| Formula | Symmetry | System | Functional | Result |
|---|---|---|---|---|
| NiSr2H4 | Pmmn | - | HSE06 | computed smallest direct band-gap energy Eg,dir 1.58 eV; computed band gap in the presence of spin-orbit coupling 1.47 eV |
| NiPS3 | C2/m | (0 1 1) slab, top layer S, then S, NiP and S | r2SCAN+rVV10 | displacement of surface sulfur atoms away from the middle of the slab -0.09 Å |